InPt5Co4 in P4/mmm by PET-OMat-S (machine-learned potential) (remark: without LO-TO splitting) → highest zone-center phonon frequency 230 cm⁻¹
C2H8N4O3 in P21/c, at 0.5 GPa by PET-OMat-S+D3(BJ) (machine-learned potential) (remark: without LO-TO splitting) → highest zone-center phonon frequency 3441 cm⁻¹
Ga2TiMg in P4/mmm by HSE03 (remark: without LO-TO splitting) → highest zone-center phonon frequency 325 cm⁻¹
Ga3Ru2Ca in P6/mmm by PET-MAD-S 1.6 (machine-learned potential) (remark: without LO-TO splitting) → highest zone-center phonon frequency 276 cm⁻¹
TiAuIn2 in P4/mmm, -3.6% uniaxial strain along [001] by DFT (PBEsol) (remark: without LO-TO splitting) → highest zone-center phonon frequency 232 cm⁻¹
RhCaSe3 in Cmcm by SevenNet-l3i5 (machine-learned potential) (remark: without LO-TO splitting) → highest zone-center phonon frequency 214 cm⁻¹
ZrSr2Se4 in Pbam by r²SCAN+rVV10 (remark: has imaginary modes; without LO-TO splitting) → highest zone-center phonon frequency 250 cm⁻¹
BiAlTeCl4 in I-4 by r²SCAN+rVV10 (remark: without LO-TO splitting) → highest zone-center phonon frequency 519 cm⁻¹
AgPdTi4 in Cmmm by HSE06 hybrid DFT (remark: without LO-TO splitting) → highest zone-center phonon frequency 323 cm⁻¹
Ba5Sr2O9 in I4/mmm by r2SCAN meta-GGA (remark: without LO-TO splitting) → highest zone-center phonon frequency 940 cm⁻¹
Cs4TlI4Cl in I4, +1.6% uniaxial strain along [100] by r2SCAN meta-GGA (remark: without LO-TO splitting) → highest zone-center phonon frequency 105 cm⁻¹
ScAl4P5 in I-4 by DFT-LDA (remark: without LO-TO splitting) → highest zone-center phonon frequency 427 cm⁻¹
Na3FrI4 in Cmmm by r²SCAN+D3(BJ)-ATM (remark: without LO-TO splitting) → highest zone-center phonon frequency 155 cm⁻¹
PbGe9Si2 in P3m1 by r2SCAN meta-GGA (remark: without LO-TO splitting) → highest zone-center phonon frequency 384 cm⁻¹
SnAgPd2 in P4/mmm by PET-OMat-S (machine-learned potential) (remark: without LO-TO splitting) → highest zone-center phonon frequency 171 cm⁻¹
Al2Ba2O5 in Imma by r2SCAN meta-GGA (remark: has imaginary modes; without LO-TO splitting) → highest zone-center phonon frequency 927 cm⁻¹
Al2Ca3As4 in C2/c, +2.4% (010) biaxial strain, out-of-plane dimension fixed by r2SCAN meta-GGA (remark: without LO-TO splitting) → highest zone-center phonon frequency 352 cm⁻¹
Cu3RbS2 in C2/m by PET-OMat-S (machine-learned potential) (remark: without LO-TO splitting) → highest zone-center phonon frequency 311 cm⁻¹
PtLaI in P-3m1, +2.25% (0001) biaxial strain, out-of-plane dimension fixed by MACE-MPA-0+D3(BJ) (machine-learned potential) (remark: without LO-TO splitting) → highest zone-center phonon frequency 156 cm⁻¹
ScLaO3 in I4/mcm by r2SCAN meta-GGA (remark: without LO-TO splitting) → highest zone-center phonon frequency 743 cm⁻¹
TaLaCa2O6 in C2/m, [100]–[010] shear strain: +2.25% by DFT (PBEsol) (remark: without LO-TO splitting) → highest zone-center phonon frequency 763 cm⁻¹
TiHf3O8 in C2/m by DFT (PBEsol) (remark: without LO-TO splitting) → highest zone-center phonon frequency 792 cm⁻¹
Al2GaN3 in I-4m2, at 6 GPa by r2SCAN meta-GGA (remark: without LO-TO splitting) → highest zone-center phonon frequency 814 cm⁻¹
Ni3PtFe3Mn in Cm by MACE-MPA-0 (machine-learned potential) (remark: not the ground state; without LO-TO splitting) → highest zone-center phonon frequency 262 cm⁻¹